r²SCAN shifted to the HSE06 gap run on CdNbO3F (space group P21/m) finished: long-wavelength index of refraction = 1.95, electronic contribution to the dielectric constant = 3.79, refractive index n (λ = 589 nm) = 1.99, long-wavelength birefringence = 0.141, Δn at 589 nm = 0.150, V-number = 33